First-principles data

CuCr₃(PO₄)₄ in #6 was studied in r2SCAN+U, where its square root of the per-axis mean-square displacement (MSD) of Cu at 298 K equals 0.070 Å, its square root of the per-axis mean-square displacement (MSD) of Cr at 298 K equals 0.061 Å, its square root of the per-axis mean-square displacement (MSD) of P at 298 K equals 0.061 Å and its square root of the per-axis mean-square displacement (MSD) of O at 298 K equals 0.078 Å.